{"formula": "WCuBa₂O₆", "sg": "I4/mmm", "xc": "r2SCAN meta-GGA", "√⟨u²⟩ per Cartesian component for Ba at 0 K [Å]": 0.036, "√⟨u²⟩ per Cartesian component for Cu at 0 K [Å]": 0.040, "√⟨u²⟩ per Cartesian component for W at 0 K [Å]": 0.027, "√⟨u²⟩ per Cartesian component for O at 0 K [Å]": 0.059}
{"formula": "WTaBa₂O₆", "sg": "Fm3̄m", "xc": "r2SCAN+U", "√⟨u²⟩ per Cartesian component for Ba at 0 K [Å]": 0.035, "√⟨u²⟩ per Cartesian component for Ta at 0 K [Å]": 0.025, "√⟨u²⟩ per Cartesian component for W at 0 K [Å]": 0.025, "√⟨u²⟩ per Cartesian component for O at 0 K [Å]": 0.057}
{"formula": "Ca3Ga5", "sg": "Cmcm", "xc": "r2SCAN meta-GGA", "√⟨u²⟩ per Cartesian component for Ca at 0 K [Å]": 0.053, "√⟨u²⟩ per Cartesian component for Ga at 0 K [Å]": 0.045}
{"formula": "olivine-type Mg2SiS4", "sg": "Pnma", "xc": "r2SCAN meta-GGA", "√⟨u²⟩ per Cartesian component for Mg at 0 K [Å]": 0.061, "√⟨u²⟩ per Cartesian component for Si at 0 K [Å]": 0.048, "√⟨u²⟩ per Cartesian component for S at 0 K [Å]": 0.052}
{"formula": "PbB2O3F2", "sg": "P31m", "xc": "r2SCAN meta-GGA", "√⟨u²⟩ per Cartesian component for Pb at 0 K [Å]": 0.034, "√⟨u²⟩ per Cartesian component for B at 0 K [Å]": 0.050, "√⟨u²⟩ per Cartesian component for O at 0 K [Å]": 0.052, "√⟨u²⟩ per Cartesian component for F at 0 K [Å]": 0.058}
{"formula": "TiRb₂Br₆", "sg": "Fm3̄m", "xc": "r2SCAN+rVV10", "√⟨u²⟩ per Cartesian component for Rb at 0 K [Å]": 0.061, "√⟨u²⟩ per Cartesian component for Ti at 0 K [Å]": 0.051, "√⟨u²⟩ per Cartesian component for Br at 0 K [Å]": 0.055}
{"formula": "FeSc₃C₄", "sg": "Immm", "xc": "r2SCAN meta-GGA", "√⟨u²⟩ per Cartesian component for Sc at 0 K [Å]": 0.039, "√⟨u²⟩ per Cartesian component for Fe at 0 K [Å]": 0.037, "√⟨u²⟩ per Cartesian component for C at 0 K [Å]": 0.054}
{"formula": "Nb₂Cu₃O₈", "sg": "P1̄", "xc": "r2SCAN meta-GGA", "√⟨u²⟩ per Cartesian component for Cu at 0 K [Å]": 0.042, "√⟨u²⟩ per Cartesian component for Nb at 0 K [Å]": 0.033, "√⟨u²⟩ per Cartesian component for O at 0 K [Å]": 0.056}
{"formula": "BeTe", "sg": "R-3m", "xc": "r2SCAN+rVV10", "√⟨u²⟩ per Cartesian component for Be at 0 K [Å]": 0.074, "√⟨u²⟩ per Cartesian component for Te at 0 K [Å]": 0.040}
{"formula": "Sr6Co5O15", "sg": "C2", "xc": "r2SCAN+U", "√⟨u²⟩ per Cartesian component for Sr at 0 K [Å]": 0.040, "√⟨u²⟩ per Cartesian component for Co at 0 K [Å]": 0.035, "√⟨u²⟩ per Cartesian component for O at 0 K [Å]": 0.056}
{"formula": "Cr₄GaAgSe₈", "sg": "F4̄3m", "xc": "r2SCAN meta-GGA", "√⟨u²⟩ per Cartesian component for Ag at 0 K [Å]": 0.044, "√⟨u²⟩ per Cartesian component for Ga at 0 K [Å]": 0.043, "√⟨u²⟩ per Cartesian component for Cr at 0 K [Å]": 0.043, "√⟨u²⟩ per Cartesian component for Se at 0 K [Å]": 0.040}
{"formula": "barbosalite (Fe₃P₂O₁₀H₂)", "xc": "r2SCAN+U", "√⟨u²⟩ per Cartesian component for Fe at 0 K [Å]": 0.041, "√⟨u²⟩ per Cartesian component for H at 0 K [Å]": 0.130, "√⟨u²⟩ per Cartesian component for P at 0 K [Å]": 0.039, "√⟨u²⟩ per Cartesian component for O at 0 K [Å]": 0.059}
{"formula": "La₄SiO₈", "sg": "Pnma", "xc": "r2SCAN meta-GGA", "√⟨u²⟩ per Cartesian component for La at 0 K [Å]": 0.033, "√⟨u²⟩ per Cartesian component for Si at 0 K [Å]": 0.043, "√⟨u²⟩ per Cartesian component for O at 0 K [Å]": 0.060}
{"formula": "Sc₃N₂", "sg": "P3̄m1", "xc": "r2SCAN meta-GGA", "√⟨u²⟩ per Cartesian component for Sc at 0 K [Å]": 0.040, "√⟨u²⟩ per Cartesian component for N at 0 K [Å]": 0.053}
{"formula": "K3Tl5Br8", "sg": "R-3m", "xc": "r2SCAN+rVV10", "√⟨u²⟩ per Cartesian component for K at 0 K [Å]": 0.068, "√⟨u²⟩ per Cartesian component for Tl at 0 K [Å]": 0.049, "√⟨u²⟩ per Cartesian component for Br at 0 K [Å]": 0.060}